Simulation summary

At the r2SCAN meta-GGA level, H interstitial at the NiGe(001)/Ge(001) interface (1.03×10¹⁴/cm²) (remark: the Fermi level reaches a band edge; an idealized interface; this method failed its lab check) shows a dopant-induced shift of the electron Schottky barrier of 0.00 eV.
According to HSE06 hybrid DFT, H interstitial at the TiN(111)/Si(111) interface (1.95×10¹⁴/cm²) (remark: another sort of site lies lower; an idealized interface; the same calculation in r2SCAN failed its lab check) has a dopant-induced shift of the electron Schottky barrier of 0.10 eV.
At the r2SCAN meta-GGA level, Te in place of Si at the interface of TiSi(001) on Si(111) (1.95×10¹⁴ per cm²) (remark: a lone dopant may differ; an idealized interface; this method failed its lab check) shows a dopant-induced shift of the electron Schottky barrier of -0.16 eV.
At the r2SCAN meta-GGA level, (110)-oriented WSi₂ contact on (001)-oriented silicon, with sulfur substituted for silicon at the interface (1.12×10¹⁴/cm²) (remark: an idealized interface; this method failed its lab check) shows a dopant-induced shift of the electron Schottky barrier of 0.12 eV.